Computed values

AlCoLiNb [#129] was studied in MS0 (remark: doubtful: it includes the strain energy of another functional's geometry), where its energy relative to the ordered F-43m structure equals 245.4 meV atom⁻¹. MgIrAgIn [P42/mmc] was studied in MS-PBEl (remark: doubtful: it includes the strain energy of another functional's geometry), where its energy relative to the ordered F-43m structure equals 9.823 meV atom⁻¹.